Simulation summary

Within r²SCAN, Ni3In2Ga intermetallic [P-6m2] is found to have a lowest principal resistivity ρ_min at 300 K (phonon scattering only) of 3.55 uOhm cm, a maximum-to-minimum directional resistivity ratio of 7.54, a phonon-limited resistivity at 77 K from the Ziman formula (r2SCAN) of 1.34 uOhm cm, a temperature coefficient of the phonon-limited resistivity at 300 K in r2SCAN of 0.361 % per K, a r2SCAN Drude scattering time τ at 300 K of 20.7 fs and a Drude plasma frequency calculated with r2SCAN of 5.29 eV.